{"compound": "CaGa2Si2", "space_group": "I4/mmm", "method": "MACE-MPA-0 (machine-learned potential)", "unit cell volume [Å³]": 201.8, "number of formula units Z": 2}
{"compound": "calcium tetraborate", "space_group": "Cmcm", "method": "SevenNet-0 (machine-learned potential)", "unit cell volume [Å³]": 406.3, "number of formula units Z": 4}
{"compound": "Au2Ga2SSe3", "space_group": "P3m1", "method": "LDA", "cell volume [Å³]": 177.8, "number of formula units Z": 1}
{"compound": "La4SnBi2", "space_group": "I-42d", "method": "r2SCAN+rVV10", "cell volume [Å³]": 950.9, "number of formula units Z": 4}
{"compound": "glaserite-type K3LuV2O8", "method": "PET-MAD-S 1.6+D3(BJ) (machine-learned potential)", "volume of the unit cell [Å³]": 218.2, "number of formula units Z": 1}
{"compound": "Fe6Ga2N", "space_group": "P4/mmm", "method": "r2SCAN", "volume of the unit cell [Å³]": 104.0, "number of formula units Z": 1}
{"compound": "Cs2PbAc2S5", "space_group": "R3m", "method": "r2SCAN+rVV10", "conventional cell volume (hexagonal axes, Z = 6) [Å³]": 1982}
{"compound": "HfTiMn3Fe", "space_group": "P63/mmc", "method": "PBE", "cell volume V [Å³]": 316.8, "number of atoms in the cell": 24}
{"compound": "Zn2GaNO2", "space_group": "Cmc21", "method": "PBEsol", "volume of the conventional unit cell (Z = 4) [Å³]": 281.3}
{"compound": "Pd3Zn", "space_group": "I4/mmm", "method": "r2SCAN+SOC", "unit cell volume [Å³]": 116.3, "number of atoms in the cell": 8, "volume per atom [Å³]": 14.54}
{"compound": "Sr2Al3Zn", "space_group": "R-3m", "method": "r2SCAN", "cell volume (hexagonal axes, 18 atoms) [Å³]": 416.3, "volume per atom [Å³]": 23.13}
{"compound": "In7Ga3Sn2", "space_group": "P2/m", "method": "r2SCAN", "cell volume V [Å³]": 320.9, "number of formula units Z": 1}
{"compound": "ordered YCoSi0.5Ge0.5", "space_group": "Imma", "method": "HSE06", "volume of the unit cell (24 atoms) [Å³]": 425.4}
{"compound": "PbSnSSe", "space_group": "Pmm2", "method": "PBE", "volume of the unit cell (4 atoms) [Å³]": 112.9}
{"compound": "La2PtZn", "space_group": "P4/mmm", "method": "PBE", "volume of the conventional unit cell [Å³]": 102.6, "number of atoms in the cell": 4, "volume per atom [Å³]": 25.66}
{"compound": "Si4GeSn3", "space_group": "P3m1", "method": "PET-MAD-S 1.6 (machine-learned potential)", "unit cell volume [Å³]": 206.8, "number of formula units Z": 1}
{"compound": "Nb2AsP", "space_group": "Pc", "method": "PET-OMat-S (machine-learned potential)", "cell volume [Å³]": 136.2, "number of formula units Z": 2}
{"compound": "Sr4AgAu3Bi4", "space_group": "P-43m", "method": "PBEsol", "unit-cell volume [Å³]": 351.7, "number of atoms in the cell": 12}
{"compound": "Ti9CdTlB16", "space_group": "P3m1", "method": "r2SCAN", "unit cell volume [Å³]": 265.4, "number of formula units Z": 1}
{"compound": "Ga4Al3InAs6P2", "space_group": "Cm", "method": "PBEsol", "cell volume [Å³]": 728.2, "number of formula units Z": 2}
{"compound": "HfScAs", "space_group": "Pmm2", "method": "TPSS", "unit cell volume (6 atoms) [Å³]": 115.5}
{"compound": "Mg3Ni2As", "space_group": "Fd-3m", "method": "r2SCAN", "unit cell volume (96 atoms) [Å³]": 1470}
{"compound": "NbW3", "space_group": "Fm-3m", "method": "r2SCAN", "volume of the conventional unit cell [Å³]": 261.0, "number of formula units Z": 4}
{"compound": "PtNiSi2", "space_group": "Pmc21", "method": "CHGNet 0.3.0 (machine-learned potential)", "volume of the unit cell (8 atoms) [Å³]": 109.9, "volume per atom [Å³]": 13.74}